Simulation summary

Sr6Bi3O2 (I4/mmm), (101) surface, ending in Sr over O
functional: r2SCAN+rVV10
shift of the outer Sr atoms toward the vacuum, relative to the slab midplane: -0.01 Å